When LaVO4 (space group P4/nbm) is calculated with HSE, the cell volume V is 159.7 Å³ and the number of formula units Z is 2.

We ran HSEsol on Pb2PtHfSn2O12 (space group P2/c) and found that its cell volume V is 431.3 Å³ and its number of atoms in the cell is 36.